Simulation summary

crystal & space group & method & unit cell volume (hexagonal axes, 6 atoms) [Å³] & volume per atom [Å³] \\
\hline
intermetallic PtAl & No. 166 & AM05 & 87.54 & 14.59 \\